Calculations on Ge1 Zr1 (Cmcm) with DFT-r2SCAN yield a unit cell volume of 150.2 Å³ and a number of atoms in the cell of 8.

Calculations on Cs3 S4 Se1 (P1) with r2SCAN+rVV10 yield a unit cell volume of 552.8 Å³ and a number of atoms in the cell of 16.

Calculations on C22H24O2 (P-1) with r2SCAN+rVV10 yield a unit cell volume (48 atoms) of 409.0 Å³ and a volume per atom of 8.520 Å³.

With DFT-r2SCAN, we obtain for rock salt HgSe (Fm-3m) a unit cell volume of 189.0 Å³, a number of atoms in the cell of 8 and a volume per atom of 23.62 Å³.

With DFT-r2SCAN, we obtain for α-Bi2O3 (P21/c) a unit cell volume (20 atoms) of 332.6 Å³ and a volume per atom of 16.63 Å³.

With r2SCAN+D3(BJ), we obtain for Cu4 K2 Na2 Se3 Te1 (Cm) a unit cell volume (24 atoms) of 532.9 Å³.

Calculations on Ag3 S1 Te1 (P-1) with r2SCAN+rVV10 yield a unit cell volume of 218.0 Å³ and a number of atoms in the cell of 10.

Calculations on Au1 Cu1 La2 (P21/m) with DFT-r2SCAN yield a unit cell volume (Z = 2) of 212.2 Å³.

With MS1, we obtain for C14 TiCr2 a unit cell volume (12 atoms) of 156.9 Å³.

Calculations on Ag3 P1 Se4 (Pmn21) with DFT-PBEsol yield a unit cell volume (16 atoms) of 372.8 Å³.

With PET-OMat-S (machine-learned potential), we obtain for Hg1 Se5 Sn4 (I4/mmm) a unit cell volume of 544.7 Å³ and a number of atoms in the cell of 20.

Calculations on K2LiAlF6 (R-3m) with DFT-PBE yield a unit cell volume (hexagonal axes, 60 atoms) of 792.6 Å³.